First-principles data

Calculations on ZrTi2S6 (space group P-31m) with r2SCAN+rVV10 yield a unit cell volume of 184.5 Å³ and a number of atoms in the cell of 9.
Calculations on HfCuSiAs (space group P4/nmm) with r2SCAN+SOC yield a unit cell volume (Z = 2) of 126.8 Å³.